| Formula | Symmetry | Functional | Remark | Result |
|---|---|---|---|---|
| Bi6BrNi | Cm | r²SCAN+rVV10 | - | total spin moment per formula unit 0.00 μB |
| B2Fe5Hf | Immm | r²SCAN | - | magnetic moment per formula unit 10.83 μB |
| Ce2K3Se6V | C2/m | r²SCAN+rVV10 | - | magnetic moment 0.00 μB per formula unit |
| CoFeO6Ti2 | R3 | GGA-PBEsol | other calculations of this phase find no net moment | magnetic moment per formula unit 7.0 μB |
| Er3Sb2Se | Immm | r²SCAN | 4f moments left out | net moment 0.00 μB/formula unit |
| AgIrS2 | P21/m | r²SCAN | - | magnetic moment 0.00 μB per formula unit |
| CoFe2Rh9 | P4/mmm | r²SCAN | - | total spin moment per formula unit 0.00 μB |
| LiNbMoO6 | R3 | r²SCANh | - | magnetic moment 0.00 μB per formula unit |